We ran r²SCAN on Co2Ti10CN4I3 (P-4m2, No. 115) (wavelength: 555, thickness: 200) and found that its lowest plasma energy ħω_p over all polarisations is 0.00 eV, its second-highest principal plasma energy divided by the highest is 1, its 555 nm reflectivity is 30 %, its LSPR quality factor −ε′/ε″ (λ = 555 nm) is 0.00, its CIE 1976 lightness (L*) is 62 and its redness (a*) is 6. We ran r²SCAN on Sc5HfTi2N8 (C2/m, No. 12) and found that its lowest plasma energy ħω_p over all polarisations is 5.23 eV, its second-highest principal plasma energy divided by the highest is 1, its flat-surface solar absorptance is 49 %, its LSPR quality factor −ε′/ε″ (λ = 555 nm) is 0.00 and its 555 nm reflectivity is 11 %.